First-principles data

At the MACE-MPA-0 (machine-learned potential) level, hexagonal Al (P6/mmm) shows a unit-cell volume (3 atoms) of 50.55 Å³.

According to r²SCAN+rVV10, tetragonal Ta9NbSeS3 (P4mm) has a unit-cell volume of 243.7 Å³, a number of formula units Z of 1 and a volume per atom of 17.41 Å³.

At the r²SCAN level, rhombohedral LiNbWO6 (R3) shows a unit-cell volume (hexagonal axes) of 314.6 Å³, a number of atoms in the cell of 27 and a volume per atom of 11.65 Å³.

According to rVV10, AlB2P3 (P3m1) has a unit-cell volume (Z = 2) of 197.0 Å³.

According to r²SCAN, cubic In3PaF8 (Pm-3m) has a unit-cell volume (12 atoms) of 226.0 Å³.

According to Stillinger-Weber (force field), orthorhombic CdHg3S2TeSe (Amm2) has a unit-cell volume of 445.0 Å³ and a number of formula units Z of 2.

At the PBE level, LuNi2B2C (I4/mmm) shows a unit-cell volume of 127.2 Å³ and a number of atoms in the cell of 12.

According to PET-OMat-S (machine-learned potential), tetragonal Y3PdAg2 (P4/mmm) has a unit-cell volume (6 atoms) of 140.1 Å³.